First-principles data

Q: What does r²SCAN give for HfNF in P21/c?
A: The E_coh with spin-orbit coupling is 6.74 eV/atom.